DFT results

According to r2SCAN, ZrHfGe2O8 (I-4m2, No. 119) (600 K) has a lattice thermal conductivity of 5.8 W/(m K), an isotopically pure lattice thermal conductivity of 5.8 W/(m K), a lattice thermal conductivity in 100 nm grains of 4.5 W/(m K), a lattice thermal diffusivity of 1.8 mm²/s, an isochoric heat capacity of 3.21 MJ/(m³ K) and a heat capacity weighted anharmonic linewidth percent of frequency of 3.1. At the r2SCAN level, SnHgCu2SeS3 (Cm, No. 8) (300 K) shows a lattice thermal conductivity of 1.8 W/(m K), an isotopically pure lattice thermal conductivity of 1.8 W/(m K), a lattice thermal conductivity in 100 nm grains of 1.1 W/(m K), a lattice thermal diffusivity of 1.0 mm²/s, an isochoric heat capacity of 1.75 MJ/(m³ K) and a heat capacity weighted anharmonic linewidth percent of frequency of 3.8. At the r2SCAN level, AlGaAsP (R3m, No. 160) (600 K) shows a lattice thermal conductivity (a) of 23 W/(m K), a lattice thermal conductivity (b) of 23 W/(m K) and a lattice thermal conductivity (c) of 20 W/(m K). According to r2SCAN+rVV10, PdTi2S6 (palladium titanium sulfide) (P-1, No. 2) (300 K) has a lattice thermal conductivity (a) of 16 W/(m K), a lattice thermal conductivity (b) of 2.7 W/(m K) and a lattice thermal conductivity (c) of 5.9 W/(m K). According to r2SCAN, BaSi2P2 (P42mc, No. 105) (300 K) has a lattice thermal conductivity (a) of 3.3 W/(m K), a lattice thermal conductivity (b) of 3.3 W/(m K) and a lattice thermal conductivity (c) of 3.5 W/(m K). According to r2SCAN, BaGa4O7 (barium gallium oxide) (P63/m, No. 176) (600 K) has a lattice thermal conductivity of 3.0 W/(m K), an isotopically pure lattice thermal conductivity of 3.0 W/(m K), a lattice thermal conductivity in 100 nm grains of 2.3 W/(m K), a lattice thermal diffusivity of 1.0 mm²/s, an isochoric heat capacity of 3.00 MJ/(m³ K) and a heat capacity weighted anharmonic linewidth percent of frequency of 4.3. According to r2SCAN, Zr2La2O5Se2 (I4/mmm, No. 139) (300 K) has a lattice thermal conductivity of 6.8 W/(m K), an isotopically pure lattice thermal conductivity of 6.9 W/(m K), a lattice thermal conductivity in 100 nm grains of 4.5 W/(m K), a lattice thermal diffusivity of 3.6 mm²/s, an isochoric heat capacity of 1.88 MJ/(m³ K) and a heat capacity weighted anharmonic linewidth percent of frequency of 2.1. At the r2SCAN level, Hf2O9P2 (Cmce, No. 64) (300 K) shows a lattice thermal conductivity of 5.8 W/(m K), an isotopically pure lattice thermal conductivity of 5.8 W/(m K), a lattice thermal conductivity in 100 nm grains of 3.8 W/(m K), a lattice thermal diffusivity of 2.8 mm²/s, an isochoric heat capacity of 2.11 MJ/(m³ K) and a heat capacity weighted anharmonic linewidth percent of frequency of 1.7. At the r2SCAN level, intermetallic ZrFeRhAl (F-43m, No. 216) (600 K) shows a lattice thermal conductivity of 8.9 W/(m K), an isotopically pure lattice thermal conductivity of 9.1 W/(m K), a lattice thermal conductivity in 100 nm grains of 6.6 W/(m K), a lattice thermal diffusivity of 3.3 mm²/s, an isochoric heat capacity of 2.74 MJ/(m³ K) and a heat capacity weighted anharmonic linewidth percent of frequency of 0.96. At the r2SCAN level, FeGe (iron germanide) (C2/m, No. 12) (600 K) (remark: metallic, and in good metals electrons carry most of the heat; the lattice part leaves out scattering by electrons, so may be too high) shows a lattice thermal conductivity (a) of 1.6 W/(m K), a lattice thermal conductivity (b) of 2.7 W/(m K) and a lattice thermal conductivity (c) of 3.0 W/(m K). At the r2SCAN level, Sm2O2Te (I4/mmm, No. 139) (300 K) shows a lattice thermal conductivity of 6.1 W/(m K), an isotopically pure lattice thermal conductivity of 6.2 W/(m K), a lattice thermal conductivity in 100 nm grains of 4.8 W/(m K), a lattice thermal diffusivity of 3.5 mm²/s, an isochoric heat capacity of 1.76 MJ/(m³ K) and a heat capacity weighted anharmonic linewidth percent of frequency of 1.6. At the r2SCAN+U level, CrF3 (chromium fluoride) (R-3c, No. 167) (600 K) shows a lattice thermal conductivity of 9.0 W/(m K), an isotopically pure lattice thermal conductivity of 9.0 W/(m K), a lattice thermal conductivity in 100 nm grains of 7.2 W/(m K), a lattice thermal diffusivity of 2.7 mm²/s, an isochoric heat capacity of 3.35 MJ/(m³ K) and a heat capacity weighted anharmonic linewidth percent of frequency of 2.8. At the r2SCAN level, CuAl2Cr3S8 (R3m) (at 300 K) shows a lattice thermal conductivity of 12 W/(m K), an isotopically pure lattice thermal conductivity of 12 W/(m K), a lattice thermal conductivity in 100 nm grains of 4.6 W/(m K), a lattice thermal diffusivity of 5.8 mm²/s, an isochoric heat capacity of 2.05 MJ/(m³ K) and a heat capacity weighted anharmonic linewidth percent of frequency of 0.86. According to r2SCAN+rVV10, Sc3AsTe3 (P63/m, No. 176) (300 K) (remark: metallic, and in good metals electrons carry most of the heat; the lattice part leaves out scattering by electrons, so may be too high) has a lattice thermal conductivity of 2.7 W/(m K), an isotopically pure lattice thermal conductivity of 2.8 W/(m K), a lattice thermal conductivity in 100 nm grains of 1.8 W/(m K), a lattice thermal diffusivity of 2.1 mm²/s, an isochoric heat capacity of 1.30 MJ/(m³ K) and a heat capacity weighted anharmonic linewidth percent of frequency of 1.6. According to r2SCAN, LiCo5S8 (F-43m) (at 300 K) (remark: metallic, and in good metals electrons carry most of the heat; the lattice part leaves out scattering by electrons, so may be too high) has a lattice thermal conductivity of 19 W/(m K), an isotopically pure lattice thermal conductivity of 19 W/(m K), a lattice thermal conductivity in 100 nm grains of 8.1 W/(m K), a lattice thermal diffusivity of 8.3 mm²/s, an isochoric heat capacity of 2.32 MJ/(m³ K) and a heat capacity weighted anharmonic linewidth percent of frequency of 0.62. According to r2SCAN, Al5O3N3 (Pmm2, No. 25) (300 K) has a lattice thermal conductivity of 82 W/(m K), an isotopically pure lattice thermal conductivity of 82 W/(m K), a lattice thermal conductivity in 100 nm grains of 37 W/(m K), a lattice thermal diffusivity of 36 mm²/s, an isochoric heat capacity of 2.27 MJ/(m³ K) and a heat capacity weighted anharmonic linewidth percent of frequency of 0.31. At the r2SCAN level, Tm2ZnS4 (thulium zinc sulfide) (Pnma, No. 62) (600 K) shows a lattice thermal conductivity (a) of 1.7 W/(m K), a lattice thermal conductivity (b) of 2.4 W/(m K) and a lattice thermal conductivity (c) of 2.4 W/(m K). At the r2SCAN+rVV10 level, IrTe6I3 (R-3c, No. 167) (300 K) shows a lattice thermal conductivity (a) of 0.50 W/(m K), a lattice thermal conductivity (b) of 0.50 W/(m K) and a lattice thermal conductivity (c) of 2.0 W/(m K). At the r2SCAN level, GaRhO3 (gallium rhodium oxide) (R-3, No. 148) (300 K) shows a lattice thermal conductivity of 19 W/(m K), an isotopically pure lattice thermal conductivity of 19 W/(m K), a lattice thermal conductivity in 100 nm grains of 9.9 W/(m K), a lattice thermal diffusivity of 6.4 mm²/s, an isochoric heat capacity of 2.99 MJ/(m³ K) and a heat capacity weighted anharmonic linewidth percent of frequency of 1.3. According to r2SCAN, intermetallic ZrAuIn (F-43m, No. 216) (600 K) has a lattice thermal conductivity of 6.0 W/(m K), an isotopically pure lattice thermal conductivity of 6.1 W/(m K), a lattice thermal conductivity in 100 nm grains of 3.8 W/(m K), a lattice thermal diffusivity of 3.3 mm²/s, an isochoric heat capacity of 1.82 MJ/(m³ K) and a heat capacity weighted anharmonic linewidth percent of frequency of 1.2. According to r2SCAN, K2PbO3 (potassium lead oxide) (Cmc21, No. 36) (300 K) has a lattice thermal conductivity (a) of 1.4 W/(m K), a lattice thermal conductivity (b) of 1.2 W/(m K) and a lattice thermal conductivity (c) of 2.6 W/(m K). According to r2SCAN+rVV10, MnAg2SiSe4 (Pmn21, No. 31) (300 K) has a lattice thermal conductivity (a) of 0.57 W/(m K), a lattice thermal conductivity (b) of 0.39 W/(m K) and a lattice thermal conductivity (c) of 0.49 W/(m K). At the r2SCAN+U level, MgMo2O5 (Cmcm) (at 300 K) shows a lattice thermal conductivity of 6.7 W/(m K), an isotopically pure lattice thermal conductivity of 6.8 W/(m K), a lattice thermal conductivity in 100 nm grains of 4.4 W/(m K), a lattice thermal diffusivity of 2.7 mm²/s, an isochoric heat capacity of 2.49 MJ/(m³ K) and a heat capacity weighted anharmonic linewidth percent of frequency of 3.0. According to r2SCAN, La2Pd2O5 (P42/m) (at 300 K) has a lattice thermal conductivity (a) of 7.5 W/(m K), a lattice thermal conductivity (b) of 7.5 W/(m K) and a lattice thermal conductivity (c) of 10 W/(m K).